GeNiSc in No. 62 / DFT-r2SCAN / average interband ε2 from 800 to 2500 nm 21.2 / mean absorption cross section per unit volume of a small sphere in water at wavelengths from 700 to 1350 nm 6.9 μm² per μm³ / mean absorption cross section per unit volume of a small sphere in water at wavelengths from 400 to 700 nm 14.8 μm² per μm³